At the DFT-r2SCAN level, NaAgSe (P4/nmm) shows a relative total energy ΔE of the half-Heusler structure of 56 meV/atom.